DFT results

When La₂MgPt₂Zn₃ (space group Cm, monoclinic) is calculated with r2SCAN meta-GGA, the real part of the dielectric function at 633 nm is 1.8 and the absorptive part ε_2 of the complex permittivity for 633 nm light is 21.
When ordered SnSe₀.₅S₁.₅ (space group R-3m, rhombohedral) is calculated with r2SCAN+rVV10, the energy per unit area required to peel a layer from the bulk is 15.4 meV/Å², the layer exfoliation energy (ΔE_exf) is 61 meV/atom and the exfoliation energy E_exf referenced to a more stable stacking sequence is 16.2 meV/Å².
We ran r2SCAN meta-GGA on K₂LiV₅O₁₄·5H₂O (space group P-1, triclinic) and found that its calculated minimum direct band gap is 2.61 eV.
We ran r2SCAN meta-GGA on LiCm₂HO₃ (space group Immm, orthorhombic) and found that its largest sphere-integrated spin magnetic moment is 6.38 μB.
When Fe2CrMn (space group Immm) is calculated with GGA-PBEsol, the bulk modulus B_0 is 248 GPa.
When Ga₁₀Os₃Tm₂ (space group P4/mbm, tetragonal) is calculated with r2SCAN meta-GGA, the ε_2^inter(3 eV) is 19 and the ε_2^inter(5 eV) is 14.
We ran r2SCAN+rVV10 on GdS₃TlZn (space group Cmcm, orthorhombic) and found that its energy offset ΔE to the next same-spin valence band is 0.45 eV.
When a N_{S} center in HfS₂ (space group P6₃/mmc, hexagonal) (defect formation energy minimized over growth conditions) is calculated with r2SCAN+rVV10 with HSE06 band edges (remark: further charges may be stable), the defect formation energy with E_F halfway between the VBM and CBM is 1.23 eV.
We ran r2SCAN with HSE06 band edges on a Dy_{Zn} center in inverse spinel O₄SnZn₂ (space group Imma, orthorhombic) (Wyckoff site 4e at 0, 0.25, 0.64, growth conditions giving the lowest defect formation energy) (remark: further charges may be stable) and found that its formation energy at the VBM for charge state +1 is -1.35 eV and its formation energy at the VBM for charge state 0 is 1.44 eV.
We ran r2SCAN+rVV10 on C₁₈H₁₁N₃O₂ (space group P1, triclinic) and found that its 2p orbital population per C atom (occupied states) is 2.7, its C 2p-band center vs. VBM (occupied states) is -5.29 eV, its 1s orbital population per H atom (occupied states) is 0.7, its H 1s-band center vs. VBM (occupied states) is -6.13 eV, its 2p orbital population per O atom (occupied states) is 4.4 and its O 2p-band center vs. VBM (occupied states) is -4.23 eV.
When Sr2LuOsO6 (space group P21/c) is calculated with r2SCAN meta-GGA, the DOS effective mass m_d* of the conduction band is 1.8 m₀, the conduction band effective density of states N_c at room temperature is 6.2e+19 per cm³, the CB1–CB2 separation within the CBM spin channel is 0.44 eV, the effective mass of a hole (m*_h) is 3.2 m₀, the hole density-of-states effective mass is 4.7 m₀ and the effective valence band density of states (300 K) is 2.5e+20 per cm³.
We ran r2SCAN+rVV10 on the (031) surface of C₂HN₇O₆ (space group P2₁/c, monoclinic) and found that its γ_surf is 0.20 J/m^2.
We ran r2SCAN meta-GGA on BaCuFS (space group P4/nmm, tetragonal) and found that its gravimetric heat capacity at constant volume (298 K) is 0.373 J/(g K).
We ran SCAN on Al₅N₄Sb (space group I-4m2, tetragonal) and found that its density of states N(E) averaged over approximately E_F ± 0.2 eV is 0.211 states/eV per atom.
We ran r2SCAN meta-GGA on FHoMoO₄ (space group P2₁/c, monoclinic) (calculated at 600 K) and found that its median MFP of heat-carrying phonons is 9.5 nm, its v_median of heat-carrying phonons is 2.4 km s⁻¹ and its median relaxation time of heat-carrying phonons is 3.8 ps.
We ran r2SCAN+U on Ba₂LaO₆W (space group P2₁/c, monoclinic) and found that its C11 is 186 GPa, its C12 is 118 GPa, its C13 is 105 GPa, its C22 is 184 GPa, its C23 is 70.6 GPa and its C33 is 210 GPa.
We ran r2SCAN meta-GGA on wurtzite-derived MoN₄Zn₃ and found that its κ_lat along the a axis at room temperature from the phonon Boltzmann equation in r2SCAN is 30.18 W/m-K, its BTE-calculated b-direction phonon thermal conductivity κ_ph at room temperature in r2SCAN is 28.91 W/m-K, its c-axis phonon thermal conductivity κ_ph at room temperature (Boltzmann transport equation, r²SCAN meta-GGA) is 35.16 W/m-K, its phonon mean-free-path at a normalised accumulated thermal conductivity of 0.5 at room temperature (Peierls–Boltzmann equation, r²SCAN) is 219.4 nm, its average LTC at room temperature excluding isotope scattering, from r2SCAN Boltzmann transport calculations is 33.74 W/m-K and its τ_4ph⁻¹/τ_tot⁻¹ for heat-carrying modes (r2SCAN-BTE, T = 300 K) is 6.9 %.
We ran r2SCAN+rVV10 on Bi₂CaCdCs₂ (space group P-4m2, tetragonal) and found that its Bader volume averaged over Cs sites is 43.0 Å³, its Bader volume averaged over Ca sites is 16.1 Å³, its Bader volume averaged over Cd sites is 29.3 Å³ and its Bader volume averaged over Bi sites is 54.7 Å³.
We ran r2SCAN meta-GGA on the (22-43) surface of Fe₈Sn (space group R-3, rhombohedral) and found that its electron work function is 3.84 eV.
We ran r2SCAN meta-GGA on Ca₄O₆Rh (space group R-3c, rhombohedral) and found that its volume is 12.6 Å³/atom.
We ran r2SCAN+rVV10 on AuN₂Sr₄ (space group Cmcm, orthorhombic) and found that its closest Sr–N contact distance is 2.58 Å and its closest Sr–Au contact distance is 3.13 Å.
When rhombohedral MoB₂ (10-14) deposited on cubic K₂S (111) is calculated with r2SCAN+rVV10 with HSE06 band edges (remark: this method failed a lab check: a barrier's change between two metals on one substrate), the n-type barrier height is 1.31 eV and the p-type barrier height is 2.04 eV.
We ran r2SCAN+rVV10 on AgBr₆Ir (space group C2/m, monoclinic) and found that its principal EFG component V_zz at the Ag site is -2.01 ×10²¹ V/m².
When ClIY (space group C2/m, monoclinic) is calculated with r2SCAN+rVV10, the magnetization M is 0.00 Bohr magnetons per atom.